Simulation summary

We ran r²SCAN on monoclinic Sr2Ge4Sb3As (Cm) and found that its polycrystalline shear modulus in the Voigt-Reuss-Hill approximation is 28.97 GPa, its Young's modulus (Voigt–Reuss–Hill average) is 70.72 GPa, its ν_VRH is 0.221, its polycrystalline longitudinal elastic wave velocity v_l is 3.845 km/s and its S-wave velocity of the polycrystalline material is 2.303 km/s.
We ran r²SCAN on BaZn(SeO3)2 (P21/c) and found that its dominant Raman mode frequency is 857 cm-1, its integrated intensity of the strongest Raman line as a percentage of the total is 28, its Raman scattering efficiency S of the strongest mode is 180 ×10⁻⁹ per cm per sr, its total Raman scattering efficiency S is 660 ×10⁻⁹ per cm per sr and its mean optical dielectric constant is 3.14.
We ran r²SCAN on orthorhombic MgCoAl4 (Pmma) (remark: metallic, and in good metals electrons carry most of the heat) and found that its electronic contribution to the thermal conductivity (WF law, PBEsol, 300 K) is 48 W/(m K), its bulk modulus divided by modulus of rigidity is 1.58, its v_l is 7.24 km/s, its transverse sound velocity is 4.24 km/s, its Debye sound velocity v_D is 4.70 km/s, its Debye temperature θ_D is 555 K and its minimum lattice contribution to the thermal conductivity is 1.4 W/(m K).
When melt-quenched amorphous GeTeS (atomic ratio Ge:Te:S = 19:44:37) is calculated with r2SCAN+rVV10 (remark: a learned potential made the glass; the alloy has partly unmixed), the vibrational specific heat (harmonic, T = 500 K) is 0.296 kJ/(kg K) and the vibrational specific heat (harmonic, T = 600 K) is 0.299 kJ/(kg K).